DFT results

When Ge$_{2}$SiAs (#148) is calculated with r2SCAN+D4, the V/N is 22.5 Å3/atom.
When Na$_{3}$LiAg$_{4}$Cl$_{8}$ (#166) is calculated with DFT-r2SCAN, the electric field gradient V$_{zz}$ at Na is 0.099 ×10²¹ V/m², the (V$_{xx}$ − V$_{yy}$)/V$_{zz}$ at the Na site is 0.87, the magnitude of the Na quadrupole coupling constant is 0.248 MHz, the highest ν$_{NQR}$(Na) is 0.139 MHz and the electric field gradient V$_{zz}$ at Li is 0.00 ×10²¹ V/m².
We ran DFT-r2SCAN on Ca$_{3}$Be$_{2}$TiSi$_{2}$As$_{6}$O$_{20}$ (#165) and found that its density-of-states mass of conduction electrons is 23 m0, its conduction-band effective DOS at 300 K is 2.8e+21 per cm³, its splitting between the lowest and second-lowest conduction bands is 0.00 eV, its effective hole mass is 2.1 m0, its hole density-of-states effective mass is 4.4 m0 and its effective density of states for holes at T = 300 K is 2.3e+20 per cm³.
We ran DFT-r2SCAN on Mg$_{2}$ZrNi$_{9}$ (#166) and found that its bulk elastic modulus is 165 GPa.
We ran DFT-HSE06 on interstitial La in La3AgO6 (P2/m) (remark: further charges may be stable) and found that its ε(3+/2+) − E$_{v}$ is 1.04 eV, its E$_{c}$ − ε(3+/2+) is 1.42 eV, its ε(2+/+) − E$_{v}$ is 1.54 eV and its E$_{c}$ − ε(2+/+) is 0.92 eV.
We ran DFT-HSE06 on Br on O's site in amorphous ZrO2 (mean over sites) (remark: this method missed its lab check; a learned potential made the glass) and found that its vertical (Franck–Condon) 0 → +1 transition level above the VBM is 3.63 eV and its energy separation from the vertical 0 → +1 level up to the conduction band edge is 1.56 eV.
When negative charge carriers (e⁻) in β-InSe is calculated with r2SCAN+SOC, the Seebeck coefficient (1e+18 cm⁻³ doping, 600 K) is -321 μV/K and the Seebeck coefficient (1e+19 cm⁻³ doping, 600 K) is -144 μV/K.
When RbOsF$_{6}$ (#166) (keeping the CsOsF$_{6}$ lattice) is calculated with DFT-PBEsol, the net spin moment is 0.38 μB/atom.
We ran DFT-r2SCAN on Y$_{2}$MoO$_{5}$ (#2) and found that its density is 5.66 g/cm³, its energy relative to the most stable decomposition products is 27 meV per atom and its cohesive energy is 6.75 eV per atom.
We ran DFT-HSE06 on LaAuSO$_{2}$ (#4) (biaxially strained by -2.4% in the (001) plane) and found that its longest S bond length in the first coordination shell is 2.315 Å and its out-of-plane strain ε$_{⊥}$ for the (001) orientation is 1.621 %.
When NbPdAl (#107) is calculated with DFT-r2SCAN, the Nb 4d PDOS at E$_{F}$ (states/eV/Nb atom) is 0.48, the Pd 4d PDOS at E$_{F}$ (states/eV/Pd atom) is 0.24 and the Al 3p PDOS at E$_{F}$ (states/eV/Al atom) is 0.12.
We ran r2SCAN+rVV10 on BaMgSnSb2 (Cmc2_1, orthorhombic) (remark: without LO-TO splitting) and found that its top zone-centre optical mode is 247 cm-1.